DFT results

Task: estimate the a learned potential, harmonic, on a structure that the potential relaxed and DFT didn't result for cubic Li2NiSi (space group F-43m) (element: Si).
Answer: edge ratio ν_high/ν_low of the lowest-lying vibrational band gap predicted by an ML potential (1 for a gapless spectrum) 1.12, zero-point energy from a machine-learned potential 57.2 meV per atom, MLIP vibrational entropy S_vib at 298 K 82.8 J/(mol K), average vibrational frequency of Si from a machine-learning potential 249 1/cm and rms displacement of Si along one axis at 298 K from a machine-learned potential 0.083 Å

Task: estimate the PET-MAD, harmonic (on a structure that the potential relaxed and DFT didn't) result for rock-salt CdTe (element: Te).
Answer: edge ratio ν_high/ν_low of the lowest-lying vibrational band gap predicted by an ML potential (1 for a gapless spectrum) 1, zero-point energy from a machine-learned potential 13.9 meV per atom, MLIP vibrational entropy S_vib at 298 K 105.2 J/(mol K), harmonic heat capacity at 298 K by a learned potential 49.2 J/(mol K), average vibrational frequency of Te from a machine-learning potential 81 1/cm and rms displacement of Te along one axis at 298 K from a machine-learned potential 0.128 Å
In experiments on CdTe (F-43m), the standard entropy is 100 J/(mol K) (single crystal, 298 K) and the heat capacity is 50.4 J/(mol K) (300 K).

Q: What does LDA give for B2 CoAl?
A: The coefficient of linear expansion at 300 K averaged over the three principal axes is 8.822 ppm/K, the Grüneisen γ(300 K) is 1.683, the Cp at 300 K is 43.62 J/(mol K) and the 298.15 K entropy is 41.44 J/(mol K).
Measurements on it find a standard entropy of 54.4 J/(mol K) (cubic, 298 K).

Task: estimate the r2SCAN, quasi-harmonic to first order, at constant pressure, with the electrons' part, if any result for orthorhombic BaTb2O4 (space group Pnma).
Answer: r2SCAN-calculated heat capacity Cp at 300 K 151.9 J/(mol K)

Q: What does r2SCAN, quasi-harmonic to first order, at constant pressure give for Na2AuP (space group Cmcm)?
A: The r2SCAN-calculated heat capacity Cp at 300 K is 98.8 J/(mol K).

Task: estimate the GGA-PBEsol result for NaAg3Cl4 (space group Pm-3m).
Answer: coefficient of linear expansion at 300 K averaged over the three principal axes 30.96 ppm/K, Grüneisen γ(300 K) 2.312, Cp at 300 K 206.16 J/(mol K) and 298.15 K entropy 355.92 J/(mol K)

Q: What does GGA-PBEsol give for marcasite FeTe2 (space group Pnnm)?
A: The lowest zone-center optical phonon frequency (negative if imaginary) is 114.3 1/cm, the coefficient of linear expansion at 300 K averaged over the three principal axes is 9.124 ppm/K, the Grüneisen γ(300 K) is 1.591, the Cp at 300 K is 71.16 J/(mol K) and the 298.15 K entropy is 93.78 J/(mol K).
Experiment gives FeTe2 (Pnnm) a heat capacity of 73.89 J/(mol K) (302.2 K) and a standard entropy of 23.95 cal/(mol K) (298 K).

Q: What does PBEsol, quasi-harmonic to first order, at constant pressure give for tetragonal CaPd2Si2 (space group I4/mmm)?
A: The PBEsol specific heat at constant pressure at 300 K is 118.5 J/(mol K).

Task: estimate the PBEsol, harmonic, at constant volume result for trigonal BaAg2S2 (space group P-3m1) (element: Ba).
Answer: harmonic lattice specific heat at 298 K computed with the PBEsol functional 119.5 J/(mol K)

Task: estimate the r2SCAN+U, harmonic, at constant volume result for trigonal Li2CoO2F (space group P-3m1).
Answer: vibrational heat capacity Cv at 298 K from r2SCAN+U harmonic phonons 109.2 J/(mol K)

Task: estimate the GGA-PBEsol result for tetragonal Sr4H4BrCl3 (space group I4mm).
Answer: relative permittivity εr (electronic contribution, averaged over directions) 3.810, coefficient of linear expansion at 300 K averaged over the three principal axes 20.61 ppm/K, Grüneisen γ(300 K) 1.633, Cp at 300 K 228.2 J/(mol K), 298.15 K entropy 322.2 J/(mol K) and directionally averaged long-wavelength refractive index 1.952

Task: estimate the PBEsol, harmonic, at constant volume result for orthorhombic Ni2MnO4 (space group Cmmm).
Answer: harmonic lattice specific heat at 298 K computed with the PBEsol functional 135.8 J/(mol K)

Q: What does PET-MAD, harmonic (on a structure that the potential relaxed and DFT didn't) give for cubic NaLiBa2H6 (space group Fm-3m)?
A: The edge ratio ν_high/ν_low of the lowest-lying vibrational band gap predicted by an ML potential (1 for a gapless spectrum) is 1.85, the zero-point energy from a machine-learned potential is 98.3 meV per atom, the MLIP vibrational entropy S_vib at 298 K is 167 J/(mol K), the harmonic heat capacity at 298 K by a learned potential is 151 J/(mol K) and the octahedral rotation mode frequency from a machine-learning interatomic potential (negative values denote imaginary modes) is 363 1/cm.

Task: estimate the PET-OMAD-S (machine-learned potential) result for rhombohedral TiRu (space group R-3m).
Answer: coefficient of linear expansion at 300 K averaged over the three principal axes 7.693 ppm/K, Grüneisen γ(300 K) 1.772, Cp at 300 K 46.16 J/(mol K) and 298.15 K entropy 53.66 J/(mol K)

Q: What does PBEsol, quasi-harmonic to first order, at constant pressure give for LaTc2P2 (space group I4/mmm)?
A: The PBEsol specific heat at constant pressure at 300 K is 114.5 J/(mol K).

Q: What does PET-MAD, harmonic (on a structure that the potential relaxed and DFT didn't) give for monoclinic YNb2N4 (space group C2/m)?
A: The edge ratio ν_high/ν_low of the lowest-lying vibrational band gap predicted by an ML potential (1 for a gapless spectrum) is 1.02, the zero-point energy from a machine-learned potential is 63.4 meV per atom, the MLIP vibrational entropy S_vib at 298 K is 139.3 J/(mol K) and the harmonic heat capacity at 298 K by a learned potential is 136.5 J/(mol K).